r2SCAN+rVV10 gives Pu1 Rb4 Te8 U3 (R-3m, No. 166) a ΔE_hull of 0.0 meV atom⁻¹, a cohesive energy (E_coh) of 4.12 eV atom⁻¹, a ρ of 6.21 g cm⁻³ and a formation energy per atom including spin-orbit coupling of -1.275 eV atom⁻¹.
r2SCAN+rVV10 predicts that Cs1 Pa1 Pb1 S4 (Imma, No. 74) has a ΔE_hull of 103 meV atom⁻¹, a cohesive energy (E_coh) of 4.70 eV atom⁻¹, a ρ of 5.25 g cm⁻³ and a formation energy per atom including spin-orbit coupling of -1.380 eV atom⁻¹.
r2SCAN meta-GGA gives BaBiRuO6 (P312) a ΔE_hull of 12 meV atom⁻¹, a cohesive energy (E_coh) of 4.64 eV atom⁻¹, a ρ of 6.16 g cm⁻³ and a formation energy per atom including spin-orbit coupling of -1.519 eV atom⁻¹.
r2SCAN+rVV10 gives Ag5 Cl12 Na1 (P-1, No. 2) a ΔE_hull of 29 meV atom⁻¹, a cohesive energy (E_coh) of 2.52 eV atom⁻¹ and a ρ of 3.77 g cm⁻³.
r2SCAN+rVV10 gives C8H7NO2 (P2_1, No. 4) a ΔE_hull of 213 meV atom⁻¹, a cohesive energy (E_coh) of 5.15 eV atom⁻¹ and a ρ of 1.51 g cm⁻³.
r2SCAN meta-GGA predicts that CmZnSbO (P4/nmm, No. 129) has a ΔE_hull of 0.0 meV atom⁻¹, a cohesive energy (E_coh) of 4.43 eV atom⁻¹, a ρ of 9.23 g cm⁻³, a total magnetization of 0.00 μB per formula unit and a formation energy per atom including spin-orbit coupling of -1.749 eV atom⁻¹.
r2SCAN meta-GGA gives Ge2 K2 O7 Zr1 (C2/c, No. 15) a ΔE_hull of 0.0 meV atom⁻¹, a cohesive energy (E_coh) of 5.35 eV atom⁻¹ and a ρ of 4.08 g cm⁻³.
r2SCAN meta-GGA predicts that Hf1 La2 Mg1 O6 (P2_1/c, No. 14) has a ΔE_hull of 0.0 meV atom⁻¹, a cohesive energy (E_coh) of 6.93 eV atom⁻¹, a ρ of 7.28 g cm⁻³ and a formation energy per atom including spin-orbit coupling of -3.634 eV atom⁻¹.